crystal & symmetry & functional & result \\
\hline
monoclinic SnIrS4 & #10 & r2SCAN+rVV10 & exfoliation energy per unit area 24.1 meV Å⁻²; exfoliation energy per atom 92 meV atom⁻¹; exfoliation energy from a more stable stacking 29.2 meV Å⁻²; monolayer density of states at the Fermi level 0.53 per eV per atom; work function of the layer 6.48 eV \\
tetragonal BaNbAs & #129 & r2SCAN+rVV10 & exfoliation energy per unit area 45.7 meV Å⁻²; exfoliation energy per atom 124 meV atom⁻¹; monolayer density of states at the Fermi level 0.49 per eV per atom; work function of the layer 3.09 eV; net magnetic moment of the monolayer 0.46 μB per formula unit \\
tetragonal PbIn2F4 & #139 & r2SCAN+rVV10 & exfoliation energy per unit area 28.5 meV Å⁻²; exfoliation energy per atom 67 meV atom⁻¹; monolayer ionization energy 5.52 eV \\
triclinic CoTa2Se6 & #2 & r2SCAN+rVV10 & exfoliation energy per unit area 20.7 meV Å⁻²; exfoliation energy per atom 72 meV atom⁻¹; monolayer density of states at the Fermi level 0.19 per eV per atom; single-layer band overlap 0.57 eV; work function of the layer 5.35 eV \\